Calculated properties

r2SCAN+D4 run on HCl (P63/m) finished: volume of the unit cell = 236.5 Å³, number of atoms in the cell = 12
HSE06 run on Ca₃V₁₂O₂₉(BO₃) (P1, no. 1) finished: volume of the unit cell = 651.8 Å³, number of formula units Z = 1